Simulation summary

r²SCAN+rVV10 run on MgTiN2 in R-3m finished: volume = 9.7 Å³/atom